Simulation summary

cubic Rh(100) on top of orthorhombic ZrSi(010)
functional: r2SCAN+rVV10
work of separation: 6.32 J/m²
shortest distance across: 2.41 Å
contact potential: 0.598 eV